Simulation summary

We ran r2SCAN meta-GGA on RhGeSbO6 (space group No. 163) and found that its elastic constant (C11) is 421 GPa, its elastic constant (C12) is 172 GPa, its elastic constant (C13) is 138 GPa, its elastic constant (C33) is 262 GPa, its elastic constant (C44) is 137 GPa and its elastic constant (C15) is 26.8 GPa.
When Ca2Pt4GaGe3 (space group No. 115) is calculated with r2SCAN meta-GGA (remark: elastically unstable), the elastic constant (C11) is 151 GPa, the elastic constant (C12) is 75.9 GPa, the elastic constant (C13) is 116 GPa, the elastic constant (C33) is 185 GPa, the elastic constant (C44) is 41.5 GPa and the elastic constant (C66) is -11.1 GPa.
When L12 Pt3Ag (space group No. 221) is calculated with r2SCAN meta-GGA, the elastic constant (C11) is 278 GPa, the elastic constant (C12) is 195 GPa and the elastic constant (C44) is 85.8 GPa.
We ran r2SCAN+rVV10 on C26H22CuN4O10 (space group No. 2) and found that its elastic constant (C45) is -0.7 GPa, its elastic constant (C46) is 0.3 GPa and its elastic constant (C56) is -1.4 GPa.